CaYRu4 in No. 216 was studied in DFT-r2SCAN, where its mean Bader basin volume V_Bader of Ca equals 12.2 Å^3, its mean Bader basin volume V_Bader of Y equals 14.8 Å^3 and its mean Bader basin volume V_Bader of Ru equals 20.1 Å^3.

Within DFT-r2SCAN, AlB2-type niobium diboride is found to have a mean Bader basin volume V_Bader of Nb of 11.4 Å^3 and a mean Bader basin volume V_Bader of B of 8.2 Å^3.

Within DFT-r2SCAN, Pd2Se3 in No. 12 is found to have a mean Bader basin volume V_Bader of Pd of 18.5 Å^3 and a mean Bader basin volume V_Bader of Se of 22.7 Å^3.

Within DFT-r2SCAN, Ti5Al11 in P4mm is found to have a mean Bader basin volume V_Bader of Ti of 12.4 Å^3 and a mean Bader basin volume V_Bader of Al of 17.1 Å^3.

PdSnTe3 in No. 11 was studied in r2SCAN+rVV10, where its mean Bader basin volume V_Bader of Pd equals 18.1 Å^3, its mean Bader basin volume V_Bader of Sn equals 25.5 Å^3 and its mean Bader basin volume V_Bader of Te equals 34.0 Å^3.

Within DFT-r2SCAN, La3Mg2Pt2AuIn in No. 38 is found to have a mean Bader basin volume V_Bader of La of 23.0 Å^3, a mean Bader basin volume V_Bader of Mg of 8.1 Å^3, a mean Bader basin volume V_Bader of Pt of 34.6 Å^3, a mean Bader basin volume V_Bader of Au of 37.8 Å^3 and a mean Bader basin volume V_Bader of In of 25.3 Å^3.

Within DFT-r2SCAN, CoIrSi in No. 62 is found to have a mean Bader basin volume V_Bader of Co of 10.0 Å^3, a mean Bader basin volume V_Bader of Ir of 18.1 Å^3 and a mean Bader basin volume V_Bader of Si of 8.5 Å^3.

Within DFT-r2SCAN, YMgZn in No. 189 is found to have a mean Bader basin volume V_Bader of Y of 18.9 Å^3, a mean Bader basin volume V_Bader of Mg of 9.5 Å^3 and a mean Bader basin volume V_Bader of Zn of 39.5 Å^3.

CsCl3 in No. 62 was studied in r2SCAN+rVV10, where its mean Bader basin volume V_Bader of Cs equals 36.7 Å^3 and its mean Bader basin volume V_Bader of Cl equals 30.5 Å^3.

Within DFT-r2SCAN, Ag4Zn2Ga5 in No. 12 is found to have a mean Bader basin volume V_Bader of Ag of 17.8 Å^3, a mean Bader basin volume V_Bader of Zn of 14.5 Å^3 and a mean Bader basin volume V_Bader of Ga of 16.6 Å^3.

Within DFT-r2SCAN, Np2Se5 in No. 137 is found to have a mean Bader basin volume V_Bader of Np of 19.9 Å^3 and a mean Bader basin volume V_Bader of Se of 25.0 Å^3.

Within r2SCAN+rVV10, C10H13N2O7Re in No. 2 is found to have a mean Bader basin volume V_Bader of N of 11.8 Å^3, a mean Bader basin volume V_Bader of H of 5.1 Å^3, a mean Bader basin volume V_Bader of Re of 14.1 Å^3, a mean Bader basin volume V_Bader of C of 8.1 Å^3 and a mean Bader basin volume V_Bader of O of 17.3 Å^3.

Within r2SCAN+rVV10, La6ScSe8 in No. 225 is found to have a mean Bader basin volume V_Bader of La of 23.3 Å^3, a mean Bader basin volume V_Bader of Sc of 11.8 Å^3 and a mean Bader basin volume V_Bader of Se of 35.2 Å^3.

Within r2SCAN+U, PbVF6 in No. 2 is found to have a mean Bader basin volume V_Bader of Pb of 21.9 Å^3, a mean Bader basin volume V_Bader of V of 6.4 Å^3 and a mean Bader basin volume V_Bader of F of 15.3 Å^3.

Within DFT-r2SCAN, Mg4B6O13 in I-43m is found to have a mean Bader basin volume V_Bader of Mg of 5.2 Å^3, a mean Bader basin volume V_Bader of B of 1.1 Å^3 and a mean Bader basin volume V_Bader of O of 14.0 Å^3.

Within r2SCAN+rVV10, LiTlZrCl6 in No. 163 is found to have a mean Bader basin volume V_Bader of Li of 3.6 Å^3, a mean Bader basin volume V_Bader of Tl of 32.3 Å^3, a mean Bader basin volume V_Bader of Zr of 11.7 Å^3 and a mean Bader basin volume V_Bader of Cl of 32.8 Å^3.

Within DFT-r2SCAN, Y2AlB2 in No. 65 is found to have a mean Bader basin volume V_Bader of Y of 15.1 Å^3, a mean Bader basin volume V_Bader of Al of 24.2 Å^3 and a mean Bader basin volume V_Bader of B of 14.0 Å^3.

ZrNi2Cu in No. 59 was studied in DFT-r2SCAN, where its mean Bader basin volume V_Bader of Zr equals 12.7 Å^3, its mean Bader basin volume V_Bader of Ni equals 13.7 Å^3 and its mean Bader basin volume V_Bader of Cu equals 13.2 Å^3.

CaMgBi2 in No. 139 was studied in r2SCAN+rVV10, where its mean Bader basin volume V_Bader of Ca equals 16.0 Å^3, its mean Bader basin volume V_Bader of Mg equals 7.9 Å^3 and its mean Bader basin volume V_Bader of Bi equals 46.9 Å^3.

C15H9BrClF4IO3 in No. 2 was studied in r2SCAN+rVV10, where its mean Bader basin volume V_Bader of C equals 9.6 Å^3, its mean Bader basin volume V_Bader of H equals 6.0 Å^3, its mean Bader basin volume V_Bader of O equals 16.0 Å^3, its mean Bader basin volume V_Bader of I equals 30.7 Å^3, its mean Bader basin volume V_Bader of Br equals 37.1 Å^3 and its mean Bader basin volume V_Bader of Cl equals 32.6 Å^3.

Within DFT-r2SCAN, YScSn2 in Pmc21 is found to have a mean Bader basin volume V_Bader of Y of 17.6 Å^3, a mean Bader basin volume V_Bader of Sc of 14.3 Å^3 and a mean Bader basin volume V_Bader of Sn of 35.5 Å^3.

Cu(O2)(SeO3) in No. 14 was studied in DFT-r2SCAN, where its mean Bader basin volume V_Bader of Cu equals 10.7 Å^3, its mean Bader basin volume V_Bader of Se equals 14.3 Å^3 and its mean Bader basin volume V_Bader of O equals 13.2 Å^3.

Within r2SCAN+rVV10, Zr6CI14 in No. 64 is found to have a mean Bader basin volume V_Bader of Zr of 14.9 Å^3, a mean Bader basin volume V_Bader of C of 16.9 Å^3 and a mean Bader basin volume V_Bader of I of 42.6 Å^3.

Within DFT-r2SCAN, CaYRh4Ge4 in No. 123 is found to have a mean Bader basin volume V_Bader of Ca of 13.4 Å^3, a mean Bader basin volume V_Bader of Y of 15.5 Å^3, a mean Bader basin volume V_Bader of Rh of 19.2 Å^3 and a mean Bader basin volume V_Bader of Ge of 17.6 Å^3.